{"compound": "L12 yttrium trialuminide", "method": "DFT-PBEsol", "unit cell volume [Å³]": 75.25, "number of atoms in the cell": 4}
{"compound": "Hf2CuAl3", "space_group": "P63/mmc, #194", "method": "DFT-r2SCAN", "conventional cell volume (12 atoms) [Å³]": 196.9}
{"compound": "Ag2Se (silver selenide)", "space_group": "R-3m, #166", "method": "r²SCAN+rVV10", "unit-cell volume (hexagonal axes, 18 atoms) [Å³]": 441.9}
{"compound": "Sn4SSe6Te", "space_group": "P3m1, #156", "method": "rVV10", "unit-cell volume (12 atoms) [Å³]": 328.1, "volume per atom [Å³]": 27.34}
{"compound": "La2Sc2Ge2N", "space_group": "I4/mmm, #139", "method": "DFT-PBEsol", "volume of the conventional unit cell (14 atoms) [Å³]": 300.0}
{"compound": "TiCu5", "space_group": "F-43m, #216", "method": "EAM (force field)", "volume of the unit cell (24 atoms) [Å³]": 315.1}
{"compound": "ZrSi7C8", "space_group": "P3m1, #156", "method": "DFT-PBEsol", "unit-cell volume (Z = 1) [Å³]": 175.6, "volume per atom [Å³]": 10.98}
{"compound": "Mg2CoZn2O5", "space_group": "R-3m", "method": "PBE+U", "unit cell volume (hexagonal axes, Z = 3) [Å³]": 296.7}
{"compound": "mitrofanovite Pt3Te4", "method": "DFT-PBE", "cell volume V (hexagonal axes, 21 atoms) [Å³]": 518.1}
{"compound": "Li2GaBi", "space_group": "Fm-3m, #225", "method": "r²SCAN+rVV10", "unit cell volume [Å³]": 315.4, "number of atoms in the cell": 16}
{"compound": "Ni2ZnSb", "space_group": "Fm-3m, #225", "method": "DFT-r2SCAN", "cell volume V (Z = 4) [Å³]": 217.9, "volume per atom [Å³]": 13.62}
{"compound": "Cs2SnBr2I2", "space_group": "I4/mmm, #139", "method": "DFT-r2SCAN", "unit cell volume [Å³]": 653.8, "number of formula units Z": 2, "volume per atom [Å³]": 46.70}
{"compound": "Y4Co7Ge6", "space_group": "Im-3m", "method": "DFT-PBE", "unit cell volume [Å³]": 536.9, "number of atoms in the cell": 34}
{"compound": "In6TeSSe4", "space_group": "Cm, #8", "method": "PBE+D3(BJ)", "unit cell volume (24 atoms) [Å³]": 710.1}
{"compound": "In4Se3S", "space_group": "R3m", "method": "r²SCAN+rVV10", "cell volume (hexagonal axes) [Å³]": 1376, "number of formula units Z": 6}
{"compound": "SnO2 (tin dioxide)", "space_group": "P6422, #181", "method": "DFT-PBEsol", "unit-cell volume [Å³]": 202.6, "number of atoms in the cell": 9}
{"compound": "LiZrCu4", "space_group": "F-43m, #216", "method": "DFT-r2SCAN", "conventional cell volume (24 atoms) [Å³]": 330.7}
{"compound": "ZrSnC2", "space_group": "P-4m2, #115", "method": "MACE-MPA-0 (machine-learned potential)", "cell volume (Z = 1) [Å³]": 65.00, "volume per atom [Å³]": 16.25}
{"compound": "2H-silicon", "method": "DFT-r2SCAN", "unit cell volume (4 atoms) [Å³]": 80.66}
{"compound": "Ag2AlGaSe4", "space_group": "Pc, #7", "method": "PET-OMAD-S (machine-learned potential)", "volume of the unit cell [Å³]": 387.6, "number of formula units Z": 2, "volume per atom [Å³]": 24.23}
{"compound": "LiLaTc2O6", "space_group": "R32, #155", "method": "DFT-r2SCAN", "cell volume (hexagonal axes) [Å³]": 349.5, "number of formula units Z": 3}
{"compound": "NaScS2", "space_group": "R-3m", "method": "DFT-HSE06", "unit-cell volume (hexagonal axes) [Å³]": 241.3, "number of formula units Z": 3}
{"compound": "W6Mo", "space_group": "R-3, #148", "method": "EAM (force field)", "volume of the unit cell (hexagonal axes) [Å³]": 333.1, "number of formula units Z": 3}
{"compound": "TiSiC2", "space_group": "P3m1, #156", "method": "MACE-MPA-0+D3(BJ) (machine-learned potential)", "volume of the conventional unit cell (Z = 3) [Å³]": 139.3}